compound & symmetry & functional & c$_{V}$(298 K) [J/g·K] \\
\hline
orthorhombic ClDyO$_{3}$Se & Pnma, no. 62 & DFT-r2SCAN & 0.371 \\
monoclinic Ag$_{2}$O$_{7}$P$_{2}$Pd & C2/c, no. 15 & DFT-r2SCAN & 0.420 \\
hexagonal B$_{2}$K$_{3}$O$_{12}$Ta$_{3}$ & P-62m, no. 189 & DFT-r2SCAN & 0.416 \\
monoclinic As$_{2}$O$_{9}$Zr$_{2}$ & C2/m, no. 12 & DFT-r2SCAN & 0.493 \\
orthorhombic S$_{2}$Sc$_{2}$Se & Immm, no. 71 & DFT-r2SCAN & 0.488 \\
monoclinic Rb$_{2}$S$_{3}$Si & C2/m, no. 12 & r2SCAN+rVV10 & 0.453 \\
monoclinic B$_{2}$CoO$_{6}$Sr$_{2}$ & C2/m, no. 12 & r2SCAN+U & 0.537 \\
monoclinic K$_{4}$Mo$_{2}$O$_{6}$S$_{2}$·3H$_{2}$O & C2/c, no. 15 & DFT-r2SCAN & 0.707 \\